With PBEsol, harmonic, we obtain for NaCuSe (#129) (element: Cu) a ratio of the lowest phonon gap's upper edge to its lower (1 if there is no gap) by PBEsol of 1, a zero-point energy by PBEsol of 23.7 meV per atom, a vibrational entropy at 298 K by PBEsol of 120.6 J/(mol K), a harmonic heat capacity at 298 K by PBEsol of 72.3 J/(mol K), a mean frequency of Cu's vibrations by PBEsol of 91 cm⁻¹ and a root-mean-square displacement of Cu along one axis at 298 K by PBEsol of 0.161 Å.